First-principles data

Compound  Space group  Functional  Size of the spin moment μS per nickel atom with spin-orbit interaction, neglecting 4f moments [Bohr magnetons]  Total spin moment without the 4f contribution (with SOC) [μB per formula unit]
cubic TmNi4Au  No. 216  r²SCAN  0.33  1.07